First-principles data

Sr2CoIn2O6 [C2/m] was studied in r²SCAN (remark: another spin order may be lower), where its magnetic moment per formula unit equals 3.01 μB. Within r²SCAN, TlMnRhSe3 [Cmcm] is found to have a magnetic moment per formula unit of 0.00 μB. Within r2SCAN-L, Al4 Fe1 Ni2 [I4/mmm] (remark: another spin order may be lower) is found to have a magnetic moment per formula unit of 1.24 μB. Within GGA-PBE, Ba1 Gd3 N1 O4 [Cmc21] is found to have a magnetic moment per formula unit of 0.00 μB. Within BEEF-vdW, Br8 Nb3 [R-3m] (remark: in its own antiferromagnetic order) is found to have a magnetic moment per formula unit of 0.00 μB. Within r²SCAN, N2 Sc1 Ta1 [P4/mmm] is found to have a magnetic moment per formula unit of 0.00 μB. Fe7Ga [I4/mmm] was studied in BLYP, where its magnetic moment per formula unit equals 14.99 μB. Within r²SCAN, Cr1 H2 Sc1 [Pmmm] (remark: another spin order may be lower) is found to have a magnetic moment per formula unit of 2.35 μB. Within r²SCAN, B1 N2 Na1 Sr1 [Aem2] is found to have a magnetic moment per formula unit of 0.00 μB. Within vdW-DF3-opt2, trigonal GeSb4Te7 is found to have a magnetic moment per formula unit of 0.00 μB. Ga1 P1 S2 Se2 [P222] was studied in optB86b-vdW, where its magnetic moment per formula unit equals 0.00 μB. Li1 Np1 O6 P1 [P-1] was studied in r2SCAN+U, where its magnetic moment per formula unit equals 1.00 μB. Mg1 Ni7 O16 Sn4 [R-3m] was studied in HSE (remark: the magnetic order is undecided), where its magnetic moment per formula unit equals 0.00 μB. Within r2SCAN+rVV10, SbSe3 [P21/m] is found to have a magnetic moment per formula unit of 0.00 μB. Al1 Ir1 Ti1 W1 [F-43m] was studied in OFR2 (remark: another spin order may be lower), where its magnetic moment per formula unit equals 1.30 μB. Within HSE03, Ga6 Mn5 [Immm] (remark: another spin order may be lower) is found to have a magnetic moment per formula unit of 16.52 μB. B3 F1 O4 [Pna21] was studied in r²SCAN, where its magnetic moment per formula unit equals 0.00 μB. Within r²SCAN, Cl6 Rb1 Sc2 [C2/m] is found to have a magnetic moment per formula unit of 0.00 μB. Ge1 Ni2 O7 Tl1 V1 [R-3] was studied in r2SCAN+U, where its magnetic moment per formula unit equals 0.00 μB. Within r2SCAN+U, Cd1 Cu1 O6 Se2 [P21/c] is found to have a magnetic moment per formula unit of 1.0 μB. Mo4 Re1 S9 Te1 [Cm] was studied in mBEEF, where its magnetic moment per formula unit equals 0.41 μB. Within r²SCAN, Fe4 Pt2 Rh3 [C2/m] is found to have a magnetic moment per formula unit of 16.44 μB. Within GGA-PBEsol, Cr1 Mn1 S1 Te1 [P3m1] (remark: another spin order may be lower) is found to have a magnetic moment per formula unit of 0.92 μB. Ac2NiCoO6 [P21/c] was studied in r2SCAN+U, where its magnetic moment per formula unit equals 5.0 μB.